Calculated properties

At the r²SCAN+rVV10 shifted to the HSE06 gap level, K3IrCl6 (P21/c) shows a refractive index at long wavelengths of 1.78, an electronic permittivity of 3.17, a refractive index at 589 nm of 1.82, a birefringence at long wavelengths of 0.011, a birefringence at 589 nm of 0.013 and a Abbe number of 30.

At the r²SCAN+rVV10 shifted to the HSE06 gap level, RbAgPu2Br8 (P2/m) shows a refractive index at long wavelengths of 1.82, an electronic permittivity of 3.31, a refractive index at 589 nm of 1.86, a birefringence at long wavelengths of 0.111, a birefringence at 589 nm of 0.130 and a Abbe number of 28.

At the r²SCAN+U shifted to the HSE06 gap level, Ra2CrPaO6 (Fm-3m) shows a refractive index at long wavelengths of 2.07, an electronic permittivity of 4.30, a refractive index at 589 nm of 2.11, a Abbe number of 38, an onset of direct absorption at 1 per μm of 4.90 eV and a calculated onset above band gap of 0.33 eV.

According to r²SCAN shifted to the HSE06 gap, YAg3P2S8 (C2/c) has a refractive index at long wavelengths of 2.38, an electronic permittivity of 5.68, a refractive index at 589 nm of 2.50, a birefringence at long wavelengths of 0.064, a birefringence at 589 nm of 0.086 and a Abbe number of 15.

According to r²SCAN+rVV10 shifted to the HSE06 gap, Cd2MnTe3 (P3m1) has a refractive index at long wavelengths of 2.63, an electronic permittivity of 6.91, a refractive index at 589 nm of 3.05, a birefringence at long wavelengths of 0.017, a birefringence at 589 nm of 0.022 and an onset of direct absorption at 1 per μm of 2.09 eV.

According to r²SCAN+rVV10 shifted to the HSE06 gap, C38H32O4Si4 (P-1) has a refractive index at long wavelengths of 1.82, an electronic permittivity of 3.29, a refractive index at 589 nm of 1.88, a birefringence at long wavelengths of 0.331, a birefringence at 589 nm of 0.404 and a Abbe number of 17.

According to r²SCAN+rVV10 shifted to the HSE06 gap, Rb2BeBr4 (P21/m) has a refractive index at long wavelengths of 1.71, an electronic permittivity of 2.92, a refractive index at 589 nm of 1.73, a birefringence at long wavelengths of 0.005, a birefringence at 589 nm of 0.006 and a Abbe number of 41.

According to r²SCAN shifted to the HSE06 gap, SnSiF6 (C2/c) has a refractive index at long wavelengths of 1.60, an electronic permittivity of 2.57, a refractive index at 589 nm of 1.62, a birefringence at long wavelengths of 0.021, a birefringence at 589 nm of 0.024 and a Abbe number of 42.

At the r²SCAN+rVV10 shifted to the HSE06 gap level, InPuSn2Br8 (P2/m) shows a refractive index at long wavelengths of 2.10, an electronic permittivity of 4.42, a refractive index at 589 nm of 2.22, a birefringence at long wavelengths of 0.026, a birefringence at 589 nm of 0.031 and an onset of direct absorption at 1 per μm of 2.51 eV.

At the r²SCAN shifted to the HSE06 gap level, RbGaH3 (Imm2) shows a refractive index at long wavelengths of 1.71, an electronic permittivity of 2.94, a refractive index at 589 nm of 1.77, a birefringence at long wavelengths of 0.121, a birefringence at 589 nm of 0.151 and a Abbe number of 19.

According to r²SCAN shifted to the HSE06 gap, KNa2BO3 (Pmmn) has a refractive index at long wavelengths of 1.54, an electronic permittivity of 2.38, a refractive index at 589 nm of 1.56, a birefringence at long wavelengths of 0.048, a birefringence at 589 nm of 0.052 and a Abbe number of 55.

At the r²SCAN+rVV10 shifted to the HSE06 gap level, VHBrCl6 (P1) shows a refractive index at long wavelengths of 2.09, an electronic permittivity of 4.37, a refractive index at 589 nm of 2.31, a birefringence at long wavelengths of 0.677, a birefringence at 589 nm of 0.955 and an onset of direct absorption at 1 per μm of 2.41 eV.